First-principles data

Crystal & Space group & Functional & Result \\
\hline
BaHfZnAs3 & P21/m & r2SCAN+rVV10 & interband ε$_2$ at 0.5 eV 27; interband ε$_2$ at 0.75 eV 18; interband ε$_2$ at 1 eV 14; interband ε$_2$ at 1.25 eV 8.1; interband ε$_2$ at 1.5 eV 7.8; interband ε$_2$ at 2 eV 9.6 \\
Sr2Au4ZnIn3 & P-4m2 & r2SCAN & interband ε$_2$ at 0.5 eV 66; interband ε$_2$ at 0.75 eV 34; interband ε$_2$ at 1 eV 32; interband ε$_2$ at 1.25 eV 30; interband ε$_2$ at 1.5 eV 27; interband ε$_2$ at 2 eV 16 \\
orthorhombic RhNiY & Imma & r2SCAN & interband ε$_2$ at 3 eV 15; interband ε$_2$ at 5 eV 7.5 \\
monoclinic Pt$_7$Nd$_3$Sb$_4$ & C2/m & r2SCAN & interband ε$_2$ at 0.5 eV 44; interband ε$_2$ at 0.75 eV 34; interband ε$_2$ at 1 eV 23; interband ε$_2$ at 1.25 eV 20; interband ε$_2$ at 1.5 eV 21; interband ε$_2$ at 2 eV 19 \\
tetragonal Pt$_2$EuH$_6$ & P4/mmm & r2SCAN & interband ε$_2$ at 0.5 eV 199; interband ε$_2$ at 0.75 eV 37; interband ε$_2$ at 1 eV 21; interband ε$_2$ at 1.25 eV 18; interband ε$_2$ at 1.5 eV 10; interband ε$_2$ at 2 eV 4.0 \\
monoclinic AuBi$_2$Se$_2$ & P2$_1$/m & r2SCAN+rVV10 & interband ε$_2$ at 0.5 eV 13; interband ε$_2$ at 0.75 eV 8.9; interband ε$_2$ at 1 eV 11; interband ε$_2$ at 1.25 eV 17; interband ε$_2$ at 1.5 eV 28; interband ε$_2$ at 2 eV 23 \\
orthorhombic RuZr$_2$Sc & Immm & r2SCAN & interband ε$_2$ at 0.5 eV 42; interband ε$_2$ at 0.75 eV 36; interband ε$_2$ at 1 eV 35; interband ε$_2$ at 1.25 eV 28; interband ε$_2$ at 1.5 eV 25; interband ε$_2$ at 2 eV 24 \\
Sc5Ru4Hg & P4/mmm & r2SCAN & interband ε$_2$ at 0.5 eV 74; interband ε$_2$ at 0.75 eV 21; interband ε$_2$ at 1 eV 11; interband ε$_2$ at 1.25 eV 8.0; interband ε$_2$ at 1.5 eV 9.0; interband ε$_2$ at 2 eV 12 \\
monoclinic Zn$_7$Au$_4$Ba$_3$ & C2/m & r2SCAN & interband ε$_2$ at 3 eV 9.2; interband ε$_2$ at 5 eV 4.6 \\
tetragonal AlIn$_3$Pd$_{12}$ & P4/mmm & r2SCAN & interband ε$_2$ at 3 eV 11; interband ε$_2$ at 5 eV 5.4 \\
rhombohedral Ni$_2$Ac$_2$Br & R$\bar{3}$m & r2SCAN+rVV10 & interband ε$_2$ at 0.5 eV 38; interband ε$_2$ at 0.75 eV 17; interband ε$_2$ at 1 eV 16; interband ε$_2$ at 1.25 eV 21; interband ε$_2$ at 1.5 eV 18; interband ε$_2$ at 2 eV 11 \\
SrAg6Al4 & P-6m2 & r2SCAN & interband ε$_2$ at 3 eV 7.3; interband ε$_2$ at 5 eV 4.8 \\
MgNi6ZnN2 & Fm-3m & r2SCAN & interband ε$_2$ at 0.5 eV 60; interband ε$_2$ at 0.75 eV 17; interband ε$_2$ at 1 eV 13; interband ε$_2$ at 1.25 eV 11; interband ε$_2$ at 1.5 eV 12; interband ε$_2$ at 2 eV 10 \\
LaRuPtGa2 & P4/nmm & r2SCAN & interband ε$_2$ at 0.5 eV 45; interband ε$_2$ at 0.75 eV 37; interband ε$_2$ at 1 eV 38; interband ε$_2$ at 1.25 eV 35; interband ε$_2$ at 1.5 eV 33; interband ε$_2$ at 2 eV 20 \\
ZrVRu2 & Fm-3m & r2SCAN & interband ε$_2$ at 3 eV 24; interband ε$_2$ at 5 eV 16 \\
monoclinic AlW$_6$V$_2$ & C2/m & r2SCAN & interband ε$_2$ at 3 eV 23; interband ε$_2$ at 5 eV 18 \\
cubic MoWV$_2$ & Fm$\bar{3}$m & r2SCAN & interband ε$_2$ at 3 eV 21; interband ε$_2$ at 5 eV 18 \\
hexagonal Hf$_6$GeBi$_2$ & P$\bar{6}$2m & r2SCAN & interband ε$_2$ at 3 eV 8.2; interband ε$_2$ at 5 eV 8.3 \\
tetragonal Ag$_6$GeO$_8$Se & I4$_1$/amd & r2SCAN & interband ε$_2$ at 3 eV 2.4; interband ε$_2$ at 5 eV 2.9 \\
monoclinic Pt$_5$La$_7$ & C2/m & r2SCAN & interband ε$_2$ at 3 eV 5.4; interband ε$_2$ at 5 eV 7.6 \\
LaCu4Al & Cmmm & r2SCAN & interband ε$_2$ at 0.5 eV 102; interband ε$_2$ at 0.75 eV 64; interband ε$_2$ at 1 eV 44; interband ε$_2$ at 1.25 eV 28; interband ε$_2$ at 1.5 eV 20; interband ε$_2$ at 2 eV 8.5 \\
rhombohedral Sc$_8$CSe$_3$S$_3$ & R$\bar{3}$m & r2SCAN & interband ε$_2$ at 3 eV 4.8; interband ε$_2$ at 5 eV 6.5 \\
tetragonal Ir$_5$WMg$_2$B$_2$ & P4/mbm & r2SCAN & interband ε$_2$ at 3 eV 18; interband ε$_2$ at 5 eV 12 \\
tetragonal Ir$_5$ZrP & P4/mmm & r2SCAN & interband ε$_2$ at 0.5 eV 52; interband ε$_2$ at 0.75 eV 58; interband ε$_2$ at 1 eV 40; interband ε$_2$ at 1.25 eV 27; interband ε$_2$ at 1.5 eV 26; interband ε$_2$ at 2 eV 17 \\